Compound, Space group, System, experimental value, Method, Remark, Result
orthorhombic FeRh₄Ru, "Pmmm, orthorhombic", -, -, r2SCAN, -, Drude plasma energy ħΩ_p 3.46 eV; root-mean-square Fermi velocity 2.49 ×10⁵ m/s; ρ_0 × λ 11.4 ×10⁻¹⁶ Ω m²; min. plasma freq. 3.16 eV; plasma frequency along the direction where it is highest 3.87 eV; product of bulk resistivity and mean free path (ρ_0λ) along the optimal axis 10.1 ×10⁻¹⁶ Ω m²
hexagonal Al₂Rh₃Sr, "P6/mmm, hexagonal", -, -, r2SCAN, -, "absorption cross section per particle volume (C_abs/V) for a small sphere immersed in water, 400 to 700 nm 26 μm²/μm³; absorption cross section per particle volume (C_abs/V) for a small sphere immersed in water, 700 to 1350 nm 4.9 μm²/μm³"
cubic IrPtTi₆, "Pm3̄, cubic", -, -, r2SCAN, -, reflectivity for light of wavelength 450 nm 51 %; reflectivity for light of wavelength 550 nm 63 %; reflectivity for light of wavelength 633 nm 65 %; reflectivity for light of wavelength 650 nm 65 %
rhombohedral LiMnRu₂, "R3̄m, rhombohedral", at a pressure of 12 GPa, -, r2SCAN, -, net spin moment 0.00 Bohr magnetons per atom
hexagonal In₂N₂Sr, "P6₃/mmc, hexagonal", at a temperature of 300 K, -, r2SCAN, -, frequency ω at which the normalized cumulative κ_L of 100 nm grains reaches 50% 108 cm^-1; frequency ω at which the normalized cumulative κ_L of 100 nm grains reaches 90% 167 cm^-1
tetragonal AuGa₂NiTe₄, "I4̄, tetragonal", -, -, r²SCAN+rVV10, -, max. atomic-sphere spin moment m_s 0.68 μ_B
orthorhombic CuScSe₂SrTe, "Cmcm, orthorhombic", -, -, HSE06, -, calculated direct band gap 1.25 eV; calculated E_g (with SOC) 1.01 eV; calculated E_g^dir (with SOC) 1.12 eV
monoclinic AgLaSrTe₃, "C2/m, monoclinic", -, -, r²SCAN+rVV10, -, E_hull 62 meV per atom; atomization energy per atom 4.25 eV per atom; mass per unit volume 5.94 g/cm³; DFT+SOC formation energy -1.431 eV per atom
monoclinic Pd₃RhTe₈, "C2/m, monoclinic", -, -, r²SCAN+rVV10, -, Bader partial charge averaged over Pd sites -0.17 e; Bader partial charge averaged over Rh sites -0.20 e; Bader partial charge averaged over Te sites 0.09 e
CuCrHfS4, P2/m, -, -, r2SCAN, -, atomic volume 18.8 Å³/atom
Ba₃GeO(010) covered by cubic ZnS(100), -, -, -, r²SCAN+rVV10, -, ideal work of separation (W_sep) 1.32 J/m²; shortest interatomic distance across the interface 1.88 Å
ScOCl, Pmmn, N on O's site, -, HSE06, -, ε(2+/3+) − E_v 0.19 eV; E_c − ε(2+/3+) 5.80 eV; ε(0/2+) − E_v 1.36 eV; E_c − ε(0/2+) 4.64 eV; ε(-/0) − E_v 1.83 eV; E_c − ε(-/0) 4.16 eV
orthorhombic AgCaO₂, "Cmme, orthorhombic", -, -, r2SCAN, -, zz component of the Ag electric-field-gradient tensor in its principal axis system -6.12 ×10²¹ V/m²; (V_xx − V_yy)/V_zz at the Ag site 0.06; zz component of the Ca electric-field-gradient tensor in its principal axis system -3.08 ×10²¹ V/m²; (V_xx − V_yy)/V_zz at the Ca site 0.38; magnitude of C_Q(Ca) 3.04 MHz; frequency of the uppermost Ca NQR line 0.642 MHz
h-boron nitride, -, -, "static permittivity 4 (hexagonal, ceramic, hot isostatically pressed, porosity up to 2%)", r²SCAN and r²SCAN+rVV10, -, total (electronic + ionic) dielectric constant 5.2
orthorhombic As₂Ba₂Mg, "Cmc2₁, orthorhombic", -, -, r²SCAN and r²SCAN+rVV10, -, total (electronic + ionic) dielectric constant 15.4
wolframite InTaO4, P2/c, Sn on In's site, -, HSE06, -, ε(-/+) − E_v 4.26 eV; E_c − ε(-/+) 1.04 eV
tetragonal copper(I) tetrathiomolybdate, "P4̄2m, tetragonal", "P substitutional on S, in the growth environment that most promotes this defect", -, r²SCAN+rVV10 with HSE06 band edges, -, formation energy (E_F = E_g/2) 2.13 eV
monoclinic MgMn₂Pd₃, "P2/m, monoclinic", -, -, r2SCAN, -, heat of formation -0.58 eV per atom
NbRu(101) covered by ScAl₃(100), -, -, -, r²SCAN+rVV10, -, ideal work of separation (W_sep) 3.80 J/m²; shortest interatomic distance across the interface 2.49 Å; contact potential -0.06 eV
rhombohedral Ag₃F₇Sn, "R3m, rhombohedral", -, -, r2SCAN, doubtful, hole eff. mass (directional harmonic avg.) 4.032 m_0
tetragonal BZO, "I4/mcm, tetragonal", "Na substitutional on Zr, on 1 of 8 sublattice sites", -, optB88-vdW, "doubtful: the moment doesn't fit the electron count, so bands are partly filled on this k-mesh", total spin moment per cell 2.796 μ_B; largest atomic spin magnetic moment 0.323 μ_B
trigonal strontium astatide, "P3̄m1, trigonal", in the CaAt₂ lattice, -, HSE06+D3, -, calculated bandgap energy 3.94 eV
orthorhombic GeHoNaO₄, "Pnma, orthorhombic", -, -, r2SCAN, -, per-atom electron population of the occupied Ho(5d) states 1.2; occupied Ho 5d band center relative to the valence band maximum -2.28 eV; per-atom electron population of the occupied Ge(4s) states 0.5; occupied Ge 4s band center relative to the valence band maximum -6.11 eV; per-atom electron population of the occupied Ge(4p) states 1.0; occupied Ge 4p band center relative to the valence band maximum -3.32 eV
triclinic GeO₅PV, "P1̄, triclinic", -, -, r²SCAN+U, -, B/G ratio 0.93; longitudinal sound velocity 5.14 km s⁻¹; speed of sound (transverse waves) 3.41 km s⁻¹; average sound speed v_avg 3.73 km s⁻¹; Debye temperature T_D 479 K; amorphous limit of the lattice thermal conductivity 1.2 W/(m·K)
Sr3Al2O6, I4/mmm, "(105) surface, ending in O over O, from the bulk band edges", -, HSE06, -, surface electron affinity χ 1.75 eV
orthorhombic Al₄As₅Ga, "Imm2, orthorhombic", -, -, PET-OMat-S (machine-learned potential), -, B_0 65 GPa
LiCuNpO4, Imma, -, -, r2SCAN, -, closest Cu–O contact distance 1.85 Å; closest Np–O contact distance 1.85 Å; closest Li–O contact distance 1.99 Å
cubic Al₆O₁₂SeSr₄, "I4̄3m, cubic", -, -, "r²SCAN+U ΔSCF, scaled to measurement", -, estimated position of the lowest-energy 4f–5d absorption of trivalent cerium 3.80 eV
hexagonal AuGaN₂Ti₄, "P6̄m2, hexagonal", -, -, r2SCAN, -, zz component of the Ga electric-field-gradient tensor in its principal axis system -15.1 ×10²¹ V/m²; (V_xx − V_yy)/V_zz at the Ga site 0.00; magnitude of C_Q(Ga) 62.3 MHz; frequency of the uppermost Ga NQR line 31.2 MHz; zz component of the N electric-field-gradient tensor in its principal axis system -0.07 ×10²¹ V/m²; (V_xx − V_yy)/V_zz at the N site 0.00
orthorhombic BaMgP₂Sr, "Cmc2₁, orthorhombic", -, -, r²SCAN+rVV10 and r²SCAN, -, "maximum thickness-shear electromechanical coupling coefficient k² 7.9 %; maximum clamped-film piezoelectric constant e_31,f 0.75 C/m²; energy harvesting figure of merit in the optimum orientation 4.2 GPa"
trigonal BaLaPd₂Sb₂, "P3̄m1, trigonal", -, -, r²SCAN+rVV10, -, mean imaginary part of the interband dielectric function from 800 to 2500 nm 12
monoclinic In₄Sn₅, "C2/m, monoclinic", -, -, r2SCAN, -, per-atom electron population of the occupied In(5s) states 1.3; band center ε_5s − E_F of occupied In states -4.91 eV; per-atom electron population of the occupied In(5p) states 1.8; band center ε_5p − E_F of occupied In states -3.59 eV; per-atom electron population of the occupied Sn(5s) states 1.5; band center ε_5s − E_F of occupied Sn states -6.80 eV